DFT results

| Formula | Symmetry | Method | Maximum phonon energy [meV] |
|---|---|---|---|
| tetragonal Sc3MgCu2 | P4/mmm | r2SCAN meta-GGA | 32 |
| monoclinic Zr2Mo2C3 | C2/m | r2SCAN meta-GGA | 89 |
| cubic PdSe2 | Pa-3 | r2SCAN meta-GGA | 29 |
| L12 ZrIr3 | Pm-3m | r2SCAN meta-GGA | 28 |
| rhombohedral BaCaMg17 | R3m | r2SCAN meta-GGA | 39 |
| hexagonal Ir2B3 | P63/mmc | PBEsol + spin-orbit coupling | 83 |
| orthorhombic HfZr2N | Cmc21 | r2SCAN meta-GGA | 65 |
| Sc3Mg3PdPt2 | P-62m | PBEsol + spin-orbit coupling | 41 |